Calculated properties

Compound	Symmetry	Theory	Volume per atom [Å³/atom]
CeGa2	P6/mmm	r2SCAN	22.6